{"compound": "AlCu5Sr2Y2", "space_group": "R3m", "method": "r²SCAN", "magnetic moment [μB/formula unit]": 0.00}
{"compound": "Mg2N2Sr", "space_group": "Pnma", "method": "HSE06", "magnetic moment [μB/formula unit]": 0.00}